DFT results

AgGaGeO4 (space group I-4) was studied in TPSS, where its conventional cell volume (14 atoms) equals 210.7 Å³ and its volume per atom equals 15.05 Å³.
Within r²SCAN+rVV10, ScIrS3 (space group P-1) is found to have a conventional cell volume of 1148 Å³ and a number of formula units Z of 12.
Within PBEsol, InAl3N2P2 (space group P3m1) is found to have a conventional cell volume of 131.7 Å³ and a number of formula units Z of 1.
Within PET-MAD-S 1.6 (machine-learned potential), Na2CdGe (space group F-43m) is found to have a conventional cell volume (16 atoms) of 339.5 Å³.